According to PBEsol, SrGa3Al4 [P4/mmm] has a bulk resistivity at room temperature of 18.2 uOhm cm. According to PBEsol, NbTi5C6 [P-3m1] has a bulk resistivity at room temperature of 24.0 uOhm cm.